First-principles data

Within DFT-r2SCAN, Y6CO2N3 [C2/m] is found to have a bare conduction-electron plasma energy Ep of 3.73 eV, a minimum Drude plasma frequency over polarization directions of 3.60 eV, an energy of the lowest plasmon mode of 1.40 eV, a width of the transparency window above the plasmon of 0.20 eV, an absorptance averaged over the solar spectrum in the opaque limit of 64 % and a visible light transmission (VLT) through a 10 nm film of 69 %. CuSr2Cl6 [P21/c] was studied in r2SCAN+rVV10, where its local magnetic moment on Cu equals 0.58 μB. MoUO6 [P21/c] (temperature: 300) was studied in Boltzmann equation in PET-OMat, on a structure that the potential relaxed and DFT didn't, where its average lattice thermal conductivity at 300 K from the Boltzmann transport equation with a machine-learned potential equals 0.87 W m⁻¹ K⁻¹, its lattice thermal conductivity (LTC) along the highest-LTC direction, MLFF-based BTE, 300 K equals 1.15 W m⁻¹ K⁻¹, its LTC in the most thermally resistive direction at 300 K from the phonon Boltzmann equation with MLIP force constants equals 0.571 W m⁻¹ K⁻¹, its κL,max/κL,min at 300 K (MLIP, BTE) equals 2.02, its mean phonon thermal conductivity κph at 300 K for isotopically pure material (Boltzmann transport, machine-learned force field) equals 0.87 W m⁻¹ K⁻¹ and its MLIP-BTE average phonon linewidth normalized by frequency at 300 K equals 5.18 %. Ru2NiTlO8 [C2/m] was studied in DFT-HSE06, where its calculated electronic band gap equals 0.00 eV. Within DFT-r2SCAN, YSc2Zn2 [P4/mbm] is found to have a bare conduction-electron plasma energy Ep of 2.54 eV, a minimum Drude plasma frequency over polarization directions of 1.84 eV, an energy of the lowest plasmon mode of 12.72 eV, a plasmonic figure of merit −ε′/ε″ at 633 nm of 0.60, an absorptance averaged over the solar spectrum in the opaque limit of 39 % and a visible light transmission (VLT) through a 10 nm film of 42 %. Within r2SCAN+rVV10 with HSE06 band edges, a delafossite PtCoO2(0001) contact to orthorhombic GeS(100) (remark: this method failed a lab check: a barrier's change between two metals on one substrate) is found to have an n-SBH of 0.18 eV and a p-SBH of 1.50 eV. kesterite ZnCu2GeS4 was studied in DFT-r2SCAN, where its copper 3d occupation number per atom equals 9.8, its centre of gravity of the occupied Cu 3d states with respect to the top of the valence band equals -1.88 eV, its zinc 3d occupation number per atom equals 10, its centre of gravity of the occupied Zn 3d states with respect to the top of the valence band equals -7.39 eV, its germanium 4s occupation number per atom equals 1.3 and its centre of gravity of the occupied Ge 4s states with respect to the top of the valence band equals -10.94 eV. Within DFT-HSE06, InZn2AgS4 [I-42m] is found to have a clamped-ion dielectric permittivity ε(∞) of 5.53, a refractive index n of 2.35, a birefringence of 0.025, a sub-bandgap reflectance of 0.163 and a high-frequency polarizability α∞ of 25.2 Å³ per formula unit. A manganese atom occupying a nickel lattice site (Mn_Ni) (site 4 of 4) in Al2Ni9Mo [P4/mmm] (11.1% Mn doping) was studied in DFT-PBEsol, where its unit-cell edge length a equals 3.561 Å, its length of lattice vector c equals 10.59 Å, its mean distance between the dopant and its 12 nearest neighbours equals 2.526 Å and its volumetric strain based on volume per atom equals 1.011 %. Within r2SCAN+rVV10, Li(110)/CaF2(110) (fluorite type) (remark: this method failed a lab check: a work of adhesion's change between two substrates) is found to have an interfacial cleavage energy of 0.87 J/m^2, an adhesion work (no more than twice the surface energy of the metal) of 0.87 J/m^2 and a wetting angle θ of 54 deg. Within DFT-r2SCAN, Zn20Fe2U [Fd-3m] is found to have an E_f of -0.05 eV atom⁻¹. Within DFT-r2SCAN, an yttrium atom occupying a vanadium lattice site (Y_V) in D022 Al3V (substitution level 1/9) is found to have a mean density of states in a window of roughly ±0.4 eV centred on EF of 0.287 states/eV per atom.